- ScGeTaN4 (space group P41): hybrid DFT (HSE06) computed band gap Eg 0.77 eV
- In8Ca19N7 (space group Fm-3m): DFT (r2SCAN) mean Ca Bader volume 15.1 Å³, mean In Bader volume 44.9 Å³, mean N Bader volume 20.5 Å³
- Bi2Te2Se(0001) [R-3m] on MoO3(100) [Pnma]: r2SCAN+rVV10 with HSE06 band edges valence band lineup (Bi2Te2Se measured from MoO3) 3.01 eV
- SnIn2S (space group I-42d), +1.5% biaxial strain in the (001) plane, other dimensions held: DFT (r2SCAN) ΔE vs. the undeformed cell 3.959 meV per atom, mean in-plane stress σ∥ (positive = tensile) 1.313 GPa
- NbTi3Si2 (space group Cmmm): DFT (r2SCAN) electronic density of states near the Fermi level (within about 0.2 eV) 0.739 states/eV per atom, polarization-averaged intraband plasma energy 3.492 eV, ρ × λ (directional average) 13.17 10⁻¹⁶ Ω m²
- LuSc3O6 (space group P3m1): LAK reciprocal of the direction-averaged inverse hole effective mass 0.938 mₑ
- PdCu4Ni2 (space group P-1): DFT (PBEsol) softest optical mode frequency at q = 0 (negative if unstable) 140.5 cm^-1
- Ra2CmOsO6 (space group Fm-3m): DFT (r2SCAN) spin splitting between the valence band edges 0.53 eV, spin splitting between the conduction band edges 2.63 eV
- non-crystalline In0.46Ga0.24Zn0.2Sn0.1Ox: r2SCAN+rVV10 (remark: a learned potential made the glass) mean Born effective charge of gallium 2.94 e, mean Born effective charge of indium 3.24 e, mean Born effective charge of oxygen -2.08 e, mean Born effective charge of tin 3.95 e, mean Born effective charge of zinc 2.14 e
- InCuPtTi (space group F-43m): DFT (r2SCAN) average partial charge on titanium by Bader partitioning 1.48 e, average partial charge on platinum by Bader partitioning -1.64 e, average partial charge on copper by Bader partitioning -0.27 e, average partial charge on indium by Bader partitioning 0.44 e
- GeC (space group P-6m2): DFT (r2SCAN) volume 12.1 Å3/atom
- SrAl2S4 (space group Fddd): hybrid DFT (HSE06) computed band gap Eg 4.81 eV
- Se (space group P4_1): r2SCAN+rVV10 enthalpy of formation 0.06 eV per atom; vs experiment: Se (amorphous): formation enthalpy 1.2 kcal/mol (298 K, glassy)
- Zr2As3Se (space group P4mm): DFT (r2SCAN) volume 19.5 Å3/atom
- Pd6BaAs4 (space group P-6m2): DFT (r2SCAN) reflectance at 450 nm 42 %, reflectance at 550 nm 44 %, reflectance at 633 nm 53 %, reflectance at 650 nm 55 %
- AuPrTe2 (space group Pbcm): r2SCAN+rVV10 ρ 8.57 g/cm^3, decomposition energy (negative if stable) 25 meV per atom